Computed values

We ran r²SCAN on Ho₂O₂S [P-3m1] and found that its strongest infrared line is 383 cm-1, its strongest infrared line's intensity is 1714 km/mol, its total infrared intensity is 3521 km/mol and its highest polar longitudinal frequency is 563 cm-1.
When LiSm2IrO6 [P21/c] is calculated with r2SCAN and HSE06, the strongest infrared line is 564 cm-1, the strongest infrared line's intensity is 753 km/mol, the total infrared intensity is 8844 km/mol and the highest polar longitudinal frequency is 711 cm-1.
When NiSnO₃ [R-3] is calculated with r2SCAN+U and HSE06, the strongest infrared line is 457 cm-1, the strongest infrared line's intensity is 847 km/mol, the total infrared intensity is 3084 km/mol and the highest polar longitudinal frequency is 665 cm-1.
When LaHfSbO₆ [P312] is calculated with r²SCAN, the strongest infrared line is 432 cm-1, the strongest infrared line's intensity is 3070 km/mol, the total infrared intensity is 7931 km/mol and the highest polar longitudinal frequency is 683 cm-1.